orthorhombic Al2Mn2Ca4O11 in Fmmm by r2SCAN+U -> net spin moment 0.00 μB/atom
CrAu5 in Cmmm, -0.75% biaxial strain in the (001) plane by GGA-PBEsol -> net spin moment 0.00 μB/atom
monoclinic C10H10N12NiO2 in P21/c by r2SCAN+rVV10 -> net spin moment 0.06 μB/atom
MgRu in P41 by r²SCAN (remark: the magnetic order is undecided) -> net spin moment 0.00 μB/atom
tetragonal CoSrCl4 in I41/a by r2SCAN+U+rVV10 -> net spin moment 0.00 μB/atom
tetragonal Sn2GaPtBa in I4mm by r2SCAN+rVV10 -> net spin moment 0.00 μB/atom
tetragonal Ga8RuSc2 in P4/mmm by r²SCAN -> net spin moment 0.00 μB/atom
triclinic Al11Cr4 in P-1 by PBEsol+SOC -> net spin moment 0.28 μB/atom
BeAl3As3Te in R3m by r²SCAN -> net spin moment 0.00 μB/atom
triclinic Fe3K6Br14 in P1 by r2SCAN+U+rVV10 -> net spin moment 0.26 μB/atom
orthorhombic Ga3B17N18 in Amm2 by HSE06 -> net spin moment 0.00 μB/atom
Cs2Sr2PuO6 in C2/m by r²SCAN -> net spin moment 0.18 μB/atom